Formula & Symmetry & Case & Functional & Electronic heat capacity coefficient γ [mJ/(mol K²)] \\
\hline
cobalt aluminum germanide (Co$_3$Al$_2$Ge) & Cmmm & with the lattice vectors of Co$_3$Ga$_2$Ge & PBEsol+DMFT & 31.902 \\
intermetallic Hf$_2$TaRu(110) slab & P4/mmm & 4.5 Å slab & PBEsol+DMFT & 9.176 \\